First-principles data

r2SCAN gives orthorhombic GdScO₃ a conventional cell volume (Z = 4) of 250.0 Å³.

PBEsol predicts that tetragonal PbCdHgSn₂S₅ [I4mm] has a volume of the unit cell of 470.3 Å³, a number of formula units Z of 2 and a volume per atom of 23.52 Å³.